First-principles data

LaNiHg2 (Cmcm) | a learned potential, which relaxed it where DFT didn't | volume from machine-learning force field relaxation without DFT refinement: 20.81 A^3/atom | MLFF formation energy at the MLFF-optimized geometry: -0.514 eV atom⁻¹ | energy relative to competing phases after MLIP-only relaxation: -15 meV per atom
Ti4Ni5Sb4 (P-43m) | r2SCAN meta-GGA | calculated density: 7.62 g cm⁻³ | cohesive energy Ec: 4.49 eV atom⁻¹ | density of states at the Fermi level: 0.75 per eV per atom
half-Heusler ZrCoSb (F-43m) | r2SCAN meta-GGA | E_f: -0.77 eV atom⁻¹
hexagonal close-packed silver | DFT (PBEsol) | room-temperature resistivity: 1.9 uOhm cm; vs expt.: Ag (Fm-3m): resistivity 1.6 μΩ cm (300 K)
CdHgSTe (P3m1), -1.5% biaxial strain in the (0001) plane | SevenNet-l3i5 (machine-learned potential) | average volume per atom: 30.9 A^3/atom
MnFe3O5 (Cmcm) | r2SCAN+U+rVV10 | largest atom-resolved magnetic moment: 4.14 μ_B | volume magnetization μ0M: 0.13 T | E(lowest non-FM order) − E(FM): -114 meV per magnetic atom
cubic BAs (F-43m) | r2SCAN meta-GGA | hole effective mass (harmonic mean over directions): 0.220 m_e
tetragonal platinum(II) sulfide, -3% biaxial strain in the (001) plane | DFT (PBEsol) | C33: 364.2 GPa | C44: 32.74 GPa | E_strain: 17.23 meV per atom | mean in-plane stress σ∥ (positive = tensile): -4.781 GPa | VRH Poisson's ratio: 0.408 | polycrystalline longitudinal sound velocity: 4.408 km s⁻¹
Cr2V3Se6 (R3) | r2SCAN meta-GGA | E_f: -0.94 eV atom⁻¹
ThAuSi (P-6m2) | r2SCAN+rVV10, from the optical spectrum | Drude plasma frequency: 3.51 eV
ZrVC2 (P4/mmm) | DFT (PBEsol) | average DOS within approximately ±0.2 eV of the Fermi level: 0.472 states/eV per atom | avg. Fermi velocity vF: 4.040 10⁵ m/s | polycrystalline shear modulus in the Voigt-Reuss-Hill approximation: 180.9 GPa | modulus of elasticity (Hill average): 439.9 GPa | C11: 487.6 GPa | C12: 169.2 GPa
strontium metaniobate (P4/mmm), +2.25% biaxial strain in the (001) plane | r2SCAN meta-GGA (remark: doubtful) | hole effective mass (harmonic mean over directions): 1.525 m_e
Rb2KTlTe4 (Pm) | r2SCAN+rVV10 | E_f: -0.83 eV atom⁻¹
PbPd2O6 (P-31m) | HSE06 hybrid DFT | calculated bandgap: 2.21 eV
K2TlAlTe4 (I-42m) | DFT (PBEsol) (remark: without LO-TO splitting) | ω_max(Γ): 286 cm⁻¹
Ni2Se2BrCl (Pmm2) | r2SCAN+rVV10 | largest atom-resolved magnetic moment: 0.52 μ_B | volume magnetization μ0M: 0.00 T | modulus of the electron spin polarization P(EF): 0.0 % | E(lowest non-FM order) − E(FM): -17 meV per magnetic atom
WSeBr4 (P-1) | HSE06 hybrid DFT | calculated Eg (direct): 2.09 eV
GaBP2 (P3m1) | DFT-LDA (remark: without LO-TO splitting) | ω_max(Γ): 721 cm⁻¹
ScAl2N3 (I-4m2) | PET-OMAD-S (machine-learned potential) | average volume per atom: 11.6 A^3/atom
MgCdS2 (P-4m2), +1% biaxial strain in the (001) plane | GW (G0W0 from PBE) | calculated lowest direct bandgap: 3.331 eV
CdZnS2 (P3m1), -1.2% biaxial strain in the (10-10) plane | DFT (PBE) | electron effective mass: 0.15 m_e
MnPdF6 (R-3) | r2SCAN+U | average volume per atom: 12.4 A^3/atom
Ba2S3 (I41md), +3% uniaxial strain along [001] | GLLB-SC (remark: doubtful) | electron effective mass: 0.68 m_e
delafossite LaCuO2 (R-3m) | r2SCAN meta-GGA | E_f: -2.50 eV atom⁻¹